DFT results

Ag3PtF7 (Cm) by r²SCAN => strongest infrared line 533 cm-1, strongest infrared line's intensity 278 km/mol, total infrared intensity 1683 km/mol, highest polar longitudinal frequency 588 cm-1
Dy2(SO3)2(SO4)·2H2O (C2/c) by r²SCAN => strongest infrared line 3512 cm-1, strongest infrared line's intensity 2076 km/mol, total infrared intensity 15362 km/mol, highest polar longitudinal frequency 3671 cm-1
BaSr2CrF8 (barium strontium chromium fluoride) (#2) by r2SCAN+U and HSE06 => strongest infrared line 252 cm-1, strongest infrared line's intensity 386 km/mol, total infrared intensity 2628 km/mol, highest polar longitudinal frequency 522 cm-1
Gd2OSe2 (Pnma) by r2SCAN and PBEsol => strongest infrared line 318 cm-1, strongest infrared line's intensity 597 km/mol, total infrared intensity 2881 km/mol, highest polar longitudinal frequency 481 cm-1